## zircon-type HfSiO4, P atom occupying a Si lattice site paired with a Hf vacancy (P_{Si}–V_{Hf})
HSE results
remark: P_Si–v_Hf can rearrange into a lower defect
net spin magnetic moment ms at defect charge -1: 0 μ_B
net spin magnetic moment ms at defect charge -3: 0 μ_B

## monoclinic HfO2 (P21/c), N on O's site next to Si on Hf's site
HSE results
remark: N_O–Si_Hf(+5) can rearrange into a lower defect
net spin magnetic moment ms at defect charge +5: 0 μ_B

## wurtzite BeO (P6_3mc, No. 186), F atom occupying an O lattice site paired with a Be vacancy (F_{O}–V_{Be})
HSE results
net spin magnetic moment ms at defect charge 0: 1 μ_B
net spin magnetic moment ms at defect charge -1: 0 μ_B
net spin magnetic moment ms at defect charge -3: 0 μ_B